First-principles data

compound  space group  case  functional  remark  result  measured
triclinic Rb2UBrCl6  P1, #1  -  r2SCAN+U  -  electron density of states mass 9.5 m_e; effective density of conduction states at 300 K 7.4e+20 per cm³; distance to the next conduction band of its spin 0.00 eV; distance to the conduction bottom of the other spin 0.49 eV; hole density of states mass 17 m_e; effective density of valence states at 300 K 1.8e+21 per cm³  -
film of Sr3P4(010) [Fdd2] on Cu2ZnSiS4(010) [Pmn2_1]  -  -  r2SCAN+rVV10  -  work of separation 0.683 J/m²; shortest distance across 2.20 Å; interface dipole -0.809 eV  -
hexagonal BaGa(BO3)F2  P6_3/m, #176  point defect V_B  r2SCAN with HSE06 band edges  further charges may be stable  zero phonon line (hole capture at charge -3) 4.05 eV; relaxation energy (hole capture at charge -3) 1.11 eV; mean phonon energy (hole capture at charge -3) 37 meV; lower bound on the Huang Rhys factor (hole capture at charge -3) 30.3; classical barrier to nonradiative capture (hole capture at charge -3) 1.94 eV; emission peak if radiative (hole capture at charge -3) 2.93 eV  -
tetragonal CuGa2AsSe2  I-4m2, #119  valence-band holes  HSE06 + spin-orbit coupling  -  highest power factor over relaxation time (300 K) 8.8 ×10¹⁰ W/(m K² s); highest power factor over relaxation time (600 K) 29 ×10¹⁰ W/(m K² s); highest power factor over relaxation time (900 K) 53 ×10¹⁰ W/(m K² s)  -
Ca5Mg2Zn2Ga  P4/mbm  -  r²SCAN  -  resistivity times mean free path along worst axis 24.6 ×10⁻¹⁶ Ω m²  -
triclinic BaSrGdSbO6  P-1, #2  -  r²SCAN  -  hole mass (at 13° from the normal to the bc plane) 1.0 m_e; hole mass (at 13° from b) 2.1 m_e; hole mass (along c) 20 m_e  -
diamond-cubic germanium  Fd-3m, #227  nearest-neighbor Si_Ge–H_i pair  HSE06  -  binding energy (positive if they attract) (Si_Ge(0) + H_i(+1) → Si_Ge–H_i(+1)) 0.03 eV; binding energy (positive if they attract) (Si_Ge(0) + H_i(-1) → Si_Ge–H_i(-1)) 0.35 eV  -
HfC(100) [Fm-3m] contact to BaTiO3(100) [Amm2]  -  -  r2SCAN+rVV10 with HSE06 band edges  this method failed a lab check: a barrier's change between two metals on one substrate  electron barrier 0.265 eV; hole barrier 3.25 eV  -
NbV5Ru6  Cmmm  99Ru Mössbauer spectrum  r²SCAN  -  mean isomer shift against Ru metal 0.05 mm/s  -
orthorhombic silver thiogallate  -  point defect Ga_S, at (0.1, 0.14, 0.61), Wyckoff 4a  HSE06  further charges may be stable  transition level above valence band (+3/+1) 0.54 eV; transition level below conduction band (+3/+1) 1.85 eV; transition level above valence band (+1/0) 1.36 eV; transition level below conduction band (+1/0) 1.02 eV; transition level above valence band (0/-1) 1.99 eV; transition level below conduction band (0/-1) 0.39 eV  -
tetragonal Ta2PtAl  P4mm, #99  -  r²SCAN  -  states at the Fermi level per eV per atom of its element (Ta 5d) 0.63; states at the Fermi level per eV per atom of its element (Pt 5d) 0.12; states at the Fermi level per eV per atom of its element (Al 3p) 0.16  -
trigonal In3AlN3P  P3m1, #156  -  r²SCAN  -  density of states within about 0.4 eV of the Fermi level 0.079 states/eV per atom  -
Ti2Ru3As2  R3m  -  r²SCAN  -  formation energy -0.68 eV per atom  -
PbBrCl  Pnma  -  r2SCAN+rVV10 and r2SCAN  -  hole Frohlich coupling 5.72; mean longitudinal polar phonon 19 meV  -
monoclinic Pt3Si  P2_1/m, #11  -  r²SCAN  -  elastic constant (C11) 307 GPa; elastic constant (C12) 199 GPa; elastic constant (C13) 174 GPa; elastic constant (C22) 300 GPa; elastic constant (C23) 193 GPa; elastic constant (C33) 219 GPa  -
Am2O3  P-3m1  -  r²SCAN  -  formation energy -3.19 eV per atom  Am2O3 (phase not stated): formation enthalpy -1692 kJ/mol
Sr2CuAu3Zn4  P-4m2  -  r²SCAN  -  quadrupole coupling size (Cu) 18.8 MHz; highest NQR line (Cu) 9.39 MHz  -
Nb6FeRh  I4/mmm  -  r²SCAN  -  states at the Fermi level 0.83 per eV per atom  -
rock-salt hafnium nitride  -  -  r2SCAN-L  -  lattice constant a 4.538 Å  a = 4.53 Å (cF8, powder, made by milling Hf in nitrogen)
Sr3Cu2In3  C2/m  -  r²SCAN  -  elastic constant (C46) -1.8 GPa  -
hexagonal TaAl12(0001)  P6_3/m, #176  -  r²SCAN  on (0001), next to Al and Ta, at a higher saddle than the lowest, with the bond at 1.87 Å  transition-state energy for splitting N2 in r2SCAN 0.44 eV  -
tetragonal FrInO2  I-42d, #122  -  HSE06  -  volume 22.0 Å³ per atom  -
orthorhombic Tl2PdSe2  Pbam, #55  -  r2SCAN+rVV10  -  magnetic moment 0.00 μB per atom  -
tetragonal In3PBi2  P4/mmm, #123  -  PBEsol  -  formation energy 0.10 eV per atom  -